## CaInSbTe [P3m1, trigonal]
r2SCAN+rVV10 results
cell volume V (Z = 1): 135.7 Å³

## Cd3ZnO4 [Pm]
r²SCAN results
cell volume V (8 atoms): 120.3 Å³

## ZrCrGe [P-62m, hexagonal]
PET-OMat-S (machine-learned potential) results
cell volume V (Z = 3): 149.1 Å³

## Li2Mg6FeGaO8(CO3)2 [Pc, monoclinic]
r2SCAN+U results
cell volume V (52 atoms): 573.6 Å³
volume per atom: 11.03 Å³

## Dy2Co3Si5 [C2/c]
GGA-PBE results
cell volume V (40 atoms): 591.6 Å³

## Sr6In2O [Fm-3m, cubic]
GGA-PBEsol results
cell volume V (Z = 4): 1172 Å³

## ZnGa2SnP4 [I-42m, tetragonal]
r²SCAN results
cell volume V: 342.2 Å³
number of atoms in the cell: 16

## Si [Ia-3, cubic]
GFN1-xTB (tight binding) results
cell volume V: 322.8 Å³
number of atoms in the cell: 16

## Mg4HfZrFe2Rh8 [I4/mmm]
SevenNet-l3i5 (machine-learned potential) results
cell volume V (32 atoms): 495.2 Å³

## NaC10 [Cmmm, orthorhombic]
r2SCAN+rVV10 results
cell volume V: 235.0 Å³
number of atoms in the cell: 22
volume per atom: 10.68 Å³

## Ti2HgI2Br2 [C2/m]
HISS results
cell volume V (Z = 2): 450.6 Å³

## PbSi4CGe4 [Cm, monoclinic]
PET-MAD-S 1.6 (machine-learned potential) results
cell volume V: 403.1 Å³
number of formula units Z: 2